Calculated properties

GGA-PBEsol predicts that the cesium gold germanide Cs3AuGe4 (Pmmn) has a cell volume (Z = 2) of 562.2 Å³.
DFT-LDA gives Ca3Fe4Sn13 (Pm-3n) a volume of the conventional unit cell of 838.8 Å³, a number of atoms in the cell of 40 and a volume per atom of 20.97 Å³.
GGA-PBEsol gives the magnesium lead tin selenide MgPb3Sn2Se6 (P3m1) a cell volume of 316.8 Å³, a number of formula units Z of 1 and a volume per atom of 26.40 Å³.
PET-OMat-S (machine-learned potential) gives Cd3HgSe3Te (P3m1) a unit cell volume of 253.1 Å³ and a number of formula units Z of 1.
r2SCAN+rVV10 predicts that Mg4Si2O7(OH)2·H2O (Imm2) has a volume of the unit cell (40 atoms) of 458.0 Å³.
PET-MAD-S 1.6+D3(BJ) (machine-learned potential) predicts that CuBS2 (I-42d) has a unit-cell volume (16 atoms) of 222.3 Å³ and a volume per atom of 13.89 Å³.
HSE predicts that Mg3SeS2 (Cc) has a volume of the conventional unit cell (Z = 4) of 572.4 Å³.
HSE06+D3 predicts that Se2S (P21) (remark: doubtful: it relaxed to a cell whose proportions differ from the given one's by over 8%) has a volume of the conventional unit cell of 179.4 Å³, a number of formula units Z of 2 and a volume per atom of 29.90 Å³.
PET-OMAD-S (machine-learned potential) gives NaPSSe2 (Immm) a unit cell volume of 511.8 Å³ and a number of atoms in the cell of 20.
r2SCAN+D3(BJ) gives the hafnium niobium tin sulfide HfNbSnS6 (P-31c) a unit-cell volume (Z = 2) of 396.4 Å³.
GGA-PBE gives BeUN2 (I-42d) a volume of the conventional unit cell (16 atoms) of 174.2 Å³.
r2SCAN+rVV10 gives La4CBi2 (I4/mmm) a conventional cell volume of 441.8 Å³, a number of formula units Z of 2 and a volume per atom of 31.56 Å³.
r²SCAN predicts that the strontium niobium oxide SrNb3O6 (P-62m) has a unit cell volume (10 atoms) of 141.3 Å³ and a volume per atom of 14.13 Å³.
PET-MAD-S 1.6+D3(BJ) (machine-learned potential) gives CsNa2TaS4 (I-42m) a cell volume of 460.4 Å³ and a number of atoms in the cell of 16.
SCAN gives the Li-Zr-Pt compound LiZrPt2 (Fm-3m) a volume of the unit cell of 253.8 Å³ and a number of formula units Z of 4.
GGA-PBEsol gives LaYV2O8 (I-4m2) a unit-cell volume of 336.8 Å³ and a number of formula units Z of 2.
r²SCAN gives the Zr-Co-Ag-Sn compound Zr4Co5Ag3Sn4 (P-43m) a unit cell volume (16 atoms) of 271.6 Å³.
GGA-PBE predicts that gallium(III) oxide (R-3) has a unit cell volume (hexagonal axes) of 318.0 Å³ and a number of atoms in the cell of 30.
PET-MAD-S 1.6 (machine-learned potential) predicts that Al7P5Sb2 (R3m) has a cell volume (hexagonal axes) of 959.6 Å³ and a number of formula units Z of 3.
r²SCAN gives CsSb2F7 (Fmm2) a cell volume (Z = 4) of 794.0 Å³.
HSE predicts that InGaS2 (R3m) has a volume of the unit cell (hexagonal axes) of 323.6 Å³ and a number of formula units Z of 3.
PET-OMat-S (machine-learned potential) predicts that the hafnium zirconium ruthenium sulfide Hf3Zr3RuS (P1) has a unit cell volume of 165.7 Å³ and a number of formula units Z of 1.
r²SCAN gives La2Zn8Al9 (R-3m) a conventional cell volume (hexagonal axes, 57 atoms) of 998.1 Å³.
r²SCAN gives the silver platinum oxide AgPt7O16 (P-1) a unit cell volume of 260.6 Å³ and a number of formula units Z of 1.